MACE-MPA-0 (machine-learned potential) gives tetragonal GeZrTi2O8 [No. 119] a volume of the conventional unit cell (24 atoms) of 289.5 Å³ and a volume per atom of 12.06 Å³.